Simulation summary

## CaIrGe2 (#166)
optB86b-vdW+U results
cell volume V (hexagonal axes, Z = 3): 232.8 Å³
volume per atom: 19.40 Å³

## CaAg3In2 (#12)
r²SCAN results
cell volume V: 527.8 Å³
number of atoms in the cell: 24